[PET-OMAD-S (machine-learned potential)] Be (space group P6_3/mmc, No. 194): entropy at 298.15 K = 8.975 J/(mol K); vs experiment: standard entropy 9.5 J/(mol K) (298.15 K)
[PET-OMAD-S (machine-learned potential)] ordered In0.5Ga0.5P (space group P3m1, No. 156): entropy at 298.15 K = 60.50 J/(mol K)
[DFT-PBE] hexagonal close-packed Os, pressure: 6 GPa: entropy at 298.15 K = 32.15 J/(mol K); vs experiment: Os (P63/mmc) at ambient pressure: standard entropy 32.6 J/(mol K) (298.15 K)
[DFT-PBEsol] AsLi3 (space group P6_3/mmc, No. 194): entropy at 298.15 K = 95.52 J/(mol K)
[PET-OMAD-S (machine-learned potential)] AlHSiSr (space group P3m1, No. 156): entropy at 298.15 K = 91.00 J/(mol K)
[DFT-PBEsol] ordered Cd0.5Mg0.5Te (space group P3m1, No. 156): entropy at 298.15 K = 86.98 J/(mol K)
[DFT-PBEsol] alpha-CTa2 (space group P-3m1, No. 164), pressure: 6 GPa: entropy at 298.15 K = 70.44 J/(mol K); vs experiment: CTa2 (α, hexagonal, P-3m1) at ambient pressure: standard entropy 81.6 J/(mol K) (298 K)
[DFT-PBEsol] AlBN2 (space group P-4m2, No. 115): entropy at 298.15 K = 29.944 J/(mol K)